Simulation summary

Ag$_{2}$ZnGeTe$_{4}$ (I-4), under +2.4% shear between [100] and [001] by DFT-r2SCAN => frequency of the lowest Γ-point optical mode (negative values denote imaginary frequencies) 27.52 cm-1
Y3LuB4 (Cm), -0.8% biaxial strain in the (001) plane by DFT-PBEsol => frequency of the lowest Γ-point optical mode (negative values denote imaginary frequencies) 115.7 cm-1
MgRuPdIn (F-43m), -0.8% equibiaxial strain in (111) by DFT-HSE06 => frequency of the lowest Γ-point optical mode (negative values denote imaginary frequencies) 164.4 cm-1
YAg$_{2}$Zn$_{2}$ (I4/mmm), +2.4% equibiaxial strain in (110) by PET-OMat-S (machine-learned potential) => frequency of the lowest Γ-point optical mode (negative values denote imaginary frequencies) 77.03 cm-1
SnBi$_{4}$S$_{7}$ (P-3m1), ε_[11-20] = -2.4%, uniaxial by rVV10 => frequency of the lowest Γ-point optical mode (negative values denote imaginary frequencies) 17.69 cm-1
ordered HgSe$_{0.5}$S$_{0.25}$Te$_{0.25}$ (Pm) by PET-OMat-S (machine-learned potential) => frequency of the lowest Γ-point optical mode (negative values denote imaginary frequencies) 13.24 cm-1
CoAuSn2 (P-3m1) by MACE-MPA-0 (machine-learned potential) => frequency of the lowest Γ-point optical mode (negative values denote imaginary frequencies) 86.52 cm-1
TaAu$_{5}$ (C2/m) by DFT-HSE06 => frequency of the lowest Γ-point optical mode (negative values denote imaginary frequencies) 40.21 cm-1
AsF4 (P1), at 6 GPa by r²SCAN+D3(BJ) => frequency of the lowest Γ-point optical mode (negative values denote imaginary frequencies) 45.06 cm-1
HfPt$_{2}$Au (P4/mmm) by DFT-HSE06 => frequency of the lowest Γ-point optical mode (negative values denote imaginary frequencies) 77.98 cm-1
YSI (Pmmn) by PET-OMAD-S+D3(BJ) (machine-learned potential) (remark: doubtful: it relaxed to a cell whose proportions differ from the given one's by over 8%) => frequency of the lowest Γ-point optical mode (negative values denote imaginary frequencies) 34.53 cm-1
BN (F-43m), +3% shear strain between [110] and [001] by DFT-PBEsol => frequency of the lowest Γ-point optical mode (negative values denote imaginary frequencies) 1006 cm-1
β-KrF$_{2}$ by rVV10 => frequency of the lowest Γ-point optical mode (negative values denote imaginary frequencies) 43.09 cm-1
Ta$_{2}$PdSi$_{2}$ (Immm), cell parameters taken from Zr$_{2}$PdSi$_{2}$ by DFT-HSE06 => frequency of the lowest Γ-point optical mode (negative values denote imaginary frequencies) 20.41 cm-1
LiIn$_{3}$Sb$_{2}$Te$_{2}$ (P-4m2) by DFT-r2SCAN => frequency of the lowest Γ-point optical mode (negative values denote imaginary frequencies) 34.62 cm-1
Y$_{3}$Au$_{2}$Ga (P4/mmm) by MACE-MPA-0 (machine-learned potential) => frequency of the lowest Γ-point optical mode (negative values denote imaginary frequencies) 41.96 cm-1
ZrGaAl2 (I4/mmm), at 5 GPa by DFT-r2SCAN (remark: doubtful) => frequency of the lowest Γ-point optical mode (negative values denote imaginary frequencies) 78.51 cm-1
C$_{2}$BiO$_{3}$ (C2/m), -0.8% equibiaxial strain in (100) by r²SCAN+D3(BJ) => frequency of the lowest Γ-point optical mode (negative values denote imaginary frequencies) 48.17 cm-1
LiGaSe$_{2}$ (P-4m2) by SevenNet-l3i5 (machine-learned potential) => frequency of the lowest Γ-point optical mode (negative values denote imaginary frequencies) 72.65 cm-1
Tl$_{2}$Te (P-3m1) by DFT-r2SCAN => frequency of the lowest Γ-point optical mode (negative values denote imaginary frequencies) 52.70 cm-1
CoIn$_{2}$Cu (P4/mmm) by SevenNet-0 (machine-learned potential) (remark: not the ground state) => frequency of the lowest Γ-point optical mode (negative values denote imaginary frequencies) 84.08 cm-1
MnPt$_{2}$Ni$_{2}$ (C2/m) by DFT-PBEsol (remark: not the ground state) => frequency of the lowest Γ-point optical mode (negative values denote imaginary frequencies) 116.4 cm-1
ordered GaP$_{0.25}$Sb$_{0.75}$ (R3m) by DFT-PBEsol => frequency of the lowest Γ-point optical mode (negative values denote imaginary frequencies) 37.62 cm-1
Al$_{3}$PAs$_{2}$ (I-4m2), +1.6% equibiaxial strain in (110) by PET-OMat-S+D3(BJ) (machine-learned potential) => frequency of the lowest Γ-point optical mode (negative values denote imaginary frequencies) 87.55 cm-1, directionally averaged lattice thermal conductivity κ$_{L}$ at 300 K 46.01 W m-1 K-1, κ$_{L}$ perpendicular to c at 300 K 50.71 W m-1 K-1, average lattice thermal conductivity of the isotopically pure crystal at 300 K 46.01 W m-1 K-1